Calculations on Ca(SCN)2·4H2O (P3221) with r²SCAN+rVV10 and r²SCAN yield a k²_max (thickness-shear mode) of 0.1 %, a highest transverse thin-film piezoelectric coefficient e_31,f of 0.03 C/m² and a maximum piezoelectric energy-harvesting figure of merit (FOM) of 0.03 GPa.
With r²SCAN, we obtain for PdIr2Mg3La3 (P-62m) an unscreened free-electron (Drude) plasma energy of 2.77 eV, a minimum unscreened plasma energy over polarizations of 2.41 eV, a lowest plasmon energy of 12.25 eV, a plasmonic quality factor −ε_1/ε_2 at 633 nm of 0.12, a solar-weighted absorptance of an optically thick sample of 40 % and a T_lum (film thickness 10 nm) of 26 %.
Calculations on CuFeLa2N (P4/mmm) with r²SCAN yield a PDOS(E_F) of lanthanum 5d orbitals per eV per atom of La of 0.89, a PDOS(E_F) of lanthanum 4f orbitals per eV per atom of La of 0.12, a PDOS(E_F) of iron 3d orbitals per eV per atom of Fe of 0.43, a PDOS(E_F) of copper 3d orbitals per eV per atom of Cu of 0.12 and a PDOS(E_F) of nitrogen 2p orbitals per eV per atom of N of 0.054.
Calculations on BiInPt2Hf2 (I-42d) with r²SCAN yield a hull distance of 0.0 meV atom⁻¹, a cohesion energy of 5.68 eV/atom, a density of 13.48 g cm⁻³ and a formation energy E_f calculated with spin–orbit coupling (SOC) of -0.865 eV/atom.